compound & symmetry & theory & total magnetic moment per atom [μB/atom] \\
\hline
orthorhombic magnesium ruthenium boride (MgRuB$_4$) & Cmmm & DFT-r2SCAN & 0.00 \\
tetragonal MoMn$_4$SiB$_2$ & I4/mcm & DFT-r2SCAN & 0.00 \\